r²SCAN gives MnPt7Ge2 [I4/mmm] a unit cell volume (20 atoms) of 319.2 Å³.
HSEsol gives K2AgTaSe4 [Fddd] a unit cell volume (Z = 8) of 1922 Å³.
r²SCAN gives FrInO2 [I-42d] a unit cell volume of 350.2 Å³ and a number of atoms in the cell of 16.
r²SCAN gives UN [Fm-3m] a unit cell volume of 117.8 Å³ and a number of atoms in the cell of 8.